Tl4Sb4TeS7 [P1] was studied in vdW-DF-cx, where its E_form equals -0.30 eV per atom.
Zr4TiIn5 [P4/mmm] was studied in DFT-HSE06 (remark: doubtful: it includes the strain energy of another functional's geometry), where its E_form equals -0.38 eV per atom.
Within DFT-r2SCAN, ZrIrGa [P-62m] is found to have an E_form of -0.93 eV per atom.
Sb2 Te4 Zn1 [P-3m1] was studied in HSEsol, where its E_form equals -0.22 eV per atom.
calcium gallium nitride (Ca3GaN3) [P4/mmm] was studied in RPA@r²SCAN, where its E_form equals -0.75 eV per atom.
intermetallic Sr4RhAu [P4/mmm] (1 + 1 superlattice) was studied in WC (remark: doubtful: it includes the strain energy of another functional's geometry), where its E_form equals -0.34 eV per atom.
TiAgZnGa [Pmmm] was studied in DFT-r2SCAN, where its E_form equals -0.20 eV per atom.
Within PET-OMat-S (machine-learned potential), Hg4 Mg2 S1 Se4 Te1 [Cm] is found to have an E_form of -0.50 eV per atom.
Within r²SCAN+U, a random alloy of MnCaSiO4 [Pnma] is found to have an E_form of -2.96 eV per atom.
Within r²SCAN+rVV10, Br1 Hg2 Se2 [P-1] is found to have an E_form of -0.31 eV per atom.
sodium manganese nitride (Na2MnN2) [Ibam] was studied in DFT-PBEsol, where its E_form equals -0.33 eV per atom.
intermetallic ZrNbIr6 [P4/mmm] was studied in DFT-r2SCAN, where its E_form equals -0.75 eV per atom.
Within DFT-r2SCAN, ZrGaAlSi [I-4m2] is found to have an E_form of -0.45 eV per atom.
Within PET-MAD-S 1.6 (machine-learned potential), zirconium copper nitride (Zr3CuN) [Cmcm] is found to have an E_form of -0.96 eV per atom.
calcium lead bromide (CaPb2Br6) [R-3m] was studied in DFT-r2SCAN (remark: doubtful: it includes the strain energy of another functional's geometry), where its E_form equals -1.60 eV per atom.
Within DFT-r2SCAN, F1 S1 Sr1 [Cmce] is found to have an E_form of -2.93 eV per atom.